{"compound": "CoCu2S3", "space_group": "Pmmn, #59", "system": "+1% uniaxial strain along [001]", "method": "DFT-r2SCAN", "longest distance from Cu to its first shell of neighbours [Å]": 2.298}